Q: What does r2SCAN meta-GGA give for CsSrNp2O7 (P4/mmm)?
A: The cell volume (Z = 1) is 199.4 Å³ and the volume per atom is 18.13 Å³.

Q: What does PET-OMat-S (machine-learned potential) give for RuCoNi2Al4 (R-3m)?
A: The cell volume (hexagonal axes, 24 atoms) is 296.4 Å³.

Q: What does r2SCAN meta-GGA give for Y2CN2O2 (P-3m1)?
A: The cell volume is 97.39 Å³ and the number of atoms in the cell is 7.

Task: estimate the PET-OMAD-S (machine-learned potential) result for MgAl2 (Fd-3m).
Answer: cell volume 445.4 Å³ and number of atoms in the cell 24

Q: What does r2SCAN+rVV10 give for Ga2SiS5 (C222_1)?
A: The cell volume (64 atoms) is 1352 Å³.

Task: estimate the r2SCAN meta-GGA result for Hf2V2Rh (I4/mmm).
Answer: cell volume 167.9 Å³ and number of formula units Z 2

Q: What does r2SCAN meta-GGA give for HfPd6Pt5 (Immm)?
A: The cell volume is 369.4 Å³ and the number of atoms in the cell is 24.

Task: estimate the r2SCAN+rVV10 result for PbLu4Bi7Te18 (P-3m1).
Answer: cell volume (60 atoms) 2053 Å³

Q: What does r2SCAN meta-GGA give for BaCu2F8 (I-4)?
A: The cell volume (44 atoms) is 634.0 Å³.

Task: estimate the BEEF-vdW result for BaCd4GeSi2 (P4/mmm).
Answer: cell volume (Z = 1) 198.7 Å³ and volume per atom 24.83 Å³

Q: What does r2SCAN+D3(BJ) give for ZrPt2Se4Te2 (P3m1)?
A: The cell volume (Z = 1) is 214.4 Å³.

Q: What does r2SCAN meta-GGA give for CoNiGa2 (Cmcm)?
A: The cell volume (16 atoms) is 190.6 Å³.

Q: What does r2SCAN meta-GGA give for La2Cu2Ga (Immm)?
A: The cell volume is 219.2 Å³, the number of formula units Z is 2 and the volume per atom is 21.92 Å³.

Task: estimate the r2SCAN meta-GGA result for MgRhCu2 (F-43m).
Answer: cell volume (Z = 4) 211.8 Å³

Q: What does r2SCAN meta-GGA give for Ba4Ni3C5 (C2/m)?
A: The cell volume is 481.2 Å³ and the number of formula units Z is 2.

Task: estimate the r2SCAN+U result for Li3CoO4 (P-1).
Answer: cell volume (Z = 2) 129.3 Å³

Q: What does AM05 give for CuAl4 (R-3m)?
A: The cell volume (hexagonal axes, Z = 3) is 224.7 Å³.

Task: estimate the r2SCANh result for Ca15SnGe16O48 (Cm).
Answer: cell volume (160 atoms) 1650 Å³

Q: What does GFN1-xTB (tight binding) give for ordered Al0.25Ga0.75N (I-42m)?
A: The cell volume (16 atoms) is 204.1 Å³ and the volume per atom is 12.76 Å³.

Task: estimate the r2SCANh result for NaFeO2 (Pna2_1).
Answer: cell volume (Z = 4) 214.7 Å³

Q: What does PET-OMat-S (machine-learned potential) give for Sc2GeS (R-3m)?
A: The cell volume (hexagonal axes, 12 atoms) is 234.2 Å³ and the volume per atom is 19.52 Å³.

Task: estimate the MACE-MPA-0 (machine-learned potential) result for InGa2AlS6 (R3).
Answer: cell volume (hexagonal axes) 585.6 Å³ and number of formula units Z 3

Task: estimate the PET-OMAD-S (machine-learned potential) result for PbSnSe2 (R-3m).
Answer: cell volume (hexagonal axes) 328.6 Å³, number of atoms in the cell 12 and volume per atom 27.38 Å³

Q: What does r2SCAN meta-GGA give for Fe4Rh3 (C2/m)?
A: The cell volume (Z = 2) is 184.1 Å³.